NaPO3NH3 (P63) | DFT (r2SCAN) | upper bound on the polarization switching barrier 185 meV/atom | upper bound to the double-well depth of the polar distortion 185 meV/atom | ideal polarisation reversal field (upper limit) 132 MV/cm | E_nonpolar − E_polar 185 meV/atom
hexagonal K2GeF6 (potassium hexafluorogermanate) (P6_3mc) | DFT (r2SCAN) | upper bound on the polarization switching barrier 534 meV/atom | upper bound to the double-well depth of the polar distortion 37.9 meV/atom | ideal polarisation reversal field (upper limit) 170 MV/cm | E_nonpolar − E_polar 534 meV/atom
GaNbO4 (I41md) | DFT (r2SCAN) | upper bound on the polarization switching barrier 177 meV/atom | upper bound to the double-well depth of the polar distortion 70.7 meV/atom | ideal polarisation reversal field (upper limit) 81.4 MV/cm | E_nonpolar − E_polar 70.7 meV/atom
rhombohedral CaFe2SnO6 (R3) | r2SCAN+U | upper bound on the polarization switching barrier 138 meV/atom | upper bound to the double-well depth of the polar distortion 63.9 meV/atom | ideal polarisation reversal field (upper limit) 32.3 MV/cm | E_nonpolar − E_polar 138 meV/atom